Simulation summary

[r2SCAN+rVV10] Sr2YZrAs4 (P2/m): Drude plasma energy ħΩ_p = 2.78 eV, root mean square (RMS) electron velocity on the Fermi surface = 4.71 ×10⁵ m/s, product of resistivity and mean free path = 31.9 ×10⁻¹⁶ Ω m², smallest principal plasma frequency = 2.19 eV, maximum plasma frequency = 3.06 eV, figure of merit ρλ along the optimal transport axis = 26.5 ×10⁻¹⁶ Ω m²